Computed values

- HfRhPtGa (space group I-4m2): vdW-DF3-opt1 volume of the conventional unit cell (Z = 2) 124.3 Å³
- ordered Zn1.5Cd0.5TaN3 (space group C2): PET-OMAD-S (machine-learned potential) volume of the conventional unit cell 285.8 Å³, number of atoms in the cell 24
- ZnGeN2 (space group P21/c): DFT-PBEsol volume of the conventional unit cell (Z = 4) 191.0 Å³, volume per atom 11.94 Å³
- ordered Ga0.5Sc0.5YN2 (space group Cm): DFT-r2SCAN volume of the conventional unit cell 205.0 Å³, number of atoms in the cell 16, volume per atom 12.81 Å³
- BaAg3Pb (space group I4mm): DFT-HSE06 volume of the conventional unit cell (Z = 2) 276.5 Å³, volume per atom 27.65 Å³
- In3Al3P5Sb (space group Cm): DFT-PBEsol volume of the conventional unit cell 578.9 Å³, number of formula units Z 2
- Ga4PAsSb2 (space group Pmm2): DFT-PBEsol volume of the conventional unit cell (8 atoms) 198.4 Å³
- TiTaNbC3 (space group I4mm): DFT-PBE volume of the conventional unit cell 131.0 Å³, number of formula units Z 2
- C24H38N4NiO4P2S4 (space group P-1): r2SCAN+rVV10 volume of the conventional unit cell 803.1 Å³, number of formula units Z 1
- CaZn2AlSi (space group I-4m2): DFT-r2SCAN volume of the conventional unit cell (Z = 2) 181.2 Å³
- Fe2CoPt2 (space group I4mm): DFT-r2SCAN volume of the conventional unit cell 133.3 Å³, number of formula units Z 2
- K3Cu2Au11 (space group Immm): DFT-r2SCAN volume of the conventional unit cell (96 atoms) 2008 Å³
- NaLaSn2O6 (space group Fm-3m): DFT (LDA) volume of the conventional unit cell (Z = 4) 504.2 Å³
- B2 PtAl: DFT-PBE volume of the conventional unit cell 29.49 Å³, number of atoms in the cell 2
- LiAuC2 (space group P-6m2): DFT (LDA) volume of the conventional unit cell (4 atoms) 59.97 Å³
- CdCu2O3 (space group Cm): DFT-PBE volume of the conventional unit cell 312.5 Å³, number of formula units Z 4, volume per atom 13.02 Å³
- CdPb5S6 (space group C2/m): DFT-r2SCAN volume of the conventional unit cell (24 atoms) 615.3 Å³
- TiNbCu4 (space group F-43m): MACE-MPA-0 (machine-learned potential) volume of the conventional unit cell (Z = 4) 334.3 Å³, volume per atom 13.93 Å³
- ordered Sn0.375Ge0.25Si0.375 (space group Cm): DFT-PBEsol volume of the conventional unit cell 413.3 Å³, number of atoms in the cell 16
- TaRhW2 (space group P4/mmm): DFT (LDA) volume of the conventional unit cell 61.97 Å³, number of atoms in the cell 4
- ordered In0.5Al1.5BN3 (space group P3m1): PET-OMat-S (machine-learned potential) volume of the conventional unit cell 119.3 Å³, number of atoms in the cell 12
- Gd4N3Br3 (space group C2/m): r2SCAN+rVV10 volume of the conventional unit cell 872.4 Å³, number of atoms in the cell 40
- Y2Mg5Pt5Sn3 (space group P3m1): DFT-PBE volume of the conventional unit cell 326.2 Å³, number of atoms in the cell 15
- ZrCu5B2 (space group Immm): DFT-r2SCAN volume of the conventional unit cell (Z = 2) 180.5 Å³
- ordered Si0.5Ge0.5 (space group P3m1): Tersoff (force field) volume of the conventional unit cell (6 atoms) 127.7 Å³, volume per atom 21.28 Å³
- GdMgIn (space group P-62m): DFT-r2SCAN volume of the conventional unit cell (9 atoms) 233.5 Å³
- Sr2Ti2AsF5 (space group P4/nmm): r2SCAN+U volume of the conventional unit cell (20 atoms) 340.6 Å³, volume per atom 17.03 Å³
- Al2PSb (space group Pmm2): DFT-PBEsol volume of the conventional unit cell 294.0 Å³, number of formula units Z 3
- ordered MoS0.5Se1.5 (space group P3m1): vdW-DF-cx volume of the conventional unit cell (6 atoms) 118.7 Å³
- Li3AuCl4 (space group R3m): WC volume of the conventional unit cell (hexagonal axes) 512.0 Å³, number of atoms in the cell 24
- AlSb (space group F-43m): HSEsol volume of the conventional unit cell 230.5 Å³, number of atoms in the cell 8
- Lu2W3O12 (space group R3): DFT-r2SCAN volume of the conventional unit cell (hexagonal axes, Z = 3) 1133 Å³